First-principles data

r²SCAN+rVV10 run on trigonal RbMgAcBr₆ (P-31c) finished: cell volume V = 678.6 Å³, number of formula units Z = 2
GFN1-xTB (tight binding) run on orthorhombic AlGaAs₂ (Ima2) finished: cell volume V = 729.8 Å³, number of formula units Z = 8
GGA-PBEsol run on monoclinic Pb₄Sn₂S₂Te₃Se (Cm) finished: unit cell volume = 698.6 Å³, number of formula units Z = 2
SevenNet-l3i5 (machine-learned potential) run on CdS (P3m1) finished: volume of the unit cell (Z = 10) = 524.2 Å³, volume per atom = 26.21 Å³
r²SCAN run on gamma-Ni₂SiO₄ finished: conventional cell volume (56 atoms) = 520.2 Å³, volume per atom = 9.290 Å³
r²SCAN run on hexagonal MnAl₂Si (P6₃/mmc) finished: volume of the conventional unit cell = 109.0 Å³, number of formula units Z = 2
HSE run on Pb3ZnSSe3 (Amm2) finished: volume of the conventional unit cell (16 atoms) = 449.1 Å³, volume per atom = 28.07 Å³
SG4 run on orthorhombic Na₂LiZr₃Rh₃Sn₃ (Imm2) finished: cell volume V (24 atoms) = 415.0 Å³
r²SCAN run on Ag2CoSn (Fm-3m) finished: cell volume V = 271.3 Å³, number of formula units Z = 4, volume per atom = 16.96 Å³
r²SCAN run on tetragonal Sc₂RuPt (P4/mmm) finished: unit cell volume (Z = 1) = 67.48 Å³
DFT-LDA run on CdZn2O3 (P3m1) finished: unit cell volume = 76.72 Å³, number of formula units Z = 1
rSCAN run on tetragonal Ta₄AlSi (I422) finished: unit cell volume (12 atoms) = 198.2 Å³
GGA-PBEsol run on cristobalite-like GeSe₂ (I-42d) finished: unit cell volume = 322.0 Å³, number of formula units Z = 4, volume per atom = 26.83 Å³
r²SCAN+rVV10 run on TiRu2NiAl2 (Cmmm) finished: unit cell volume = 157.2 Å³, number of atoms in the cell = 12
SCAN run on tetragonal LaCu₂P₂ (I4/mmm) finished: unit cell volume = 169.5 Å³, number of atoms in the cell = 10, volume per atom = 16.95 Å³
GGA-PBEsol run on hexagonal Hf₅Ta (P-62m) finished: unit cell volume (6 atoms) = 125.7 Å³, volume per atom = 20.94 Å³
r²SCAN run on tetragonal Ta₅SnH₄ (P-4m2) finished: volume of the conventional unit cell = 120.0 Å³, number of formula units Z = 1, volume per atom = 12.00 Å³
GFN1-xTB (tight binding) run on cubic Al₄As₃P (P-43m) finished: unit cell volume (8 atoms) = 172.4 Å³
rVV10 run on tetragonal La₁₀OSe₁₄ (I4₁/acd) finished: unit cell volume (Z = 8) = 5546 Å³, volume per atom = 27.73 Å³
HSE06+D3(BJ) run on monoclinic TaNbCTe₂ (C2/m) finished: cell volume = 370.4 Å³, number of formula units Z = 4
GGA-PBEsol run on BiMn2F9 (P-3m1) finished: volume of the unit cell = 198.8 Å³, number of formula units Z = 1, volume per atom = 16.57 Å³
WC run on trigonal In₂AlAs₃ (P-3m1) finished: unit cell volume (Z = 1) = 126.7 Å³
MACE-MPA-0 (machine-learned potential) run on monoclinic SnGeSi₁₀ (Pm) finished: unit cell volume (12 atoms) = 261.1 Å³
GGA-PBE run on tetragonal VB₂ (I4₁/amd) finished: conventional cell volume = 93.96 Å³, number of formula units Z = 4